{"compound": "Be₂PtMn", "space_group": "F4̄3m", "method": "r²SCAN", "maximum local magnetic moment [μ_B]": 3.41, "volume magnetization μ0M [T]": 0.86, "magnitude of the spin polarisation P at the Fermi energy [%]": 21, "ferromagnetic stabilization energy relative to the lowest competing magnetic order [meV per magnetic atom]": 44}